Simulation summary

Crystal  Symmetry  Method  min ω$_{opt}$(Γ) over both magnetic orders [cm⁻¹]  Γ-point spin-phonon shift [cm⁻¹]
Li1 Mo1 O2  #12  r2SCAN+U  118  34